First-principles data

HfMo3N4 [Pm-3m, No. 221] | SOGGA | bulk modulus B0 347 GPa